Simulation summary

[DFT-PBEsol] MnFe3 (space group Pm-3n) (remark: doubtful: the cell and its end members may not have kept one structure): ΔH_mix from the Pm-3n end members Mn and Fe = -6.688 meV/atom